Simulation summary

MgRhIn2 [Cmcm] / DFT-r2SCAN / bare Drude plasma energy: 4.83 eV / unscreened plasma energy (minimum over polarisation directions): 3.41 eV / energy of the lowest plasmon mode: 12.46 eV / plasmonic figure of merit −ε′/ε″ at 633 nm: 0.27 / solar absorptance αs (opaque): 37 % / daylight transmittance of a 10 nm film: 31 %